Calculated properties

revM11 run on ordered BeZnS₀.₅Te₁.₅ (R3m), +3.38% shear strain between [11-20] and [0001] finished: calculated minimum direct energy gap = 6.821 eV